Simulation summary

When BaSnTeO6 (space group P312) is calculated with r²SCAN, the net magnetic moment is 0.00 μB per formula unit. We ran PBEsol+U on cubic perovskite TlNiF3 and found that its net magnetic moment is 0.00 μB per formula unit. When LaYSiS5 (space group #19) is calculated with r2SCAN+rVV10, the net magnetic moment is 0.00 μB per formula unit. We ran r²SCAN on Mg6V4O13(AsO4)2 (space group #12) and found that its net magnetic moment is 0.00 μB per formula unit. When Ba13CaAcBi7In6O42 (space group #146) is calculated with r2SCANh, the net magnetic moment is 0.00 μB per formula unit. We ran vdW-DF3-opt2 on LiCuInI3 (space group #63) and found that its net magnetic moment is 0.00 μB per formula unit. We ran WC on La2Co3RuGe4 (space group #115) (remark: other calculations of this phase find no net moment) and found that its net magnetic moment is 1.13 μB per formula unit. When O3-NaScO2 (space group #166) is calculated with r2SCAN+rVV10, the net magnetic moment is 0.00 μB per formula unit. When Y2TiLi6 (space group P6/mmm) is calculated with PBEsol (remark: doubtful; another spin order may be lower), the net magnetic moment is 2.06 μB per formula unit. We ran r2SCAN+rVV10 on In2SbTe2 (space group #12) and found that its net magnetic moment is 0.00 μB per formula unit. When AuCd (space group P63/mmc) is calculated with r²SCAN, the net magnetic moment is 0.00 μB per formula unit. When HgSiH4 (space group #11) is calculated with r2SCAN+D4, the net magnetic moment is 0.00 μB per formula unit. We ran r2SCAN+D4 on zirconium oxysulfide (space group #156) and found that its net magnetic moment is 0.00 μB per formula unit. We ran r²SCAN on BaPtC2 (space group #123) and found that its net magnetic moment is 0.00 μB per formula unit. We ran r²SCAN on CsCl-type RhFe and found that its net magnetic moment is 4.39 μB per formula unit. When wurtzite boron phosphide (space group #186) is calculated with r2SCAN+rVV10, the net magnetic moment is 0.00 μB per formula unit.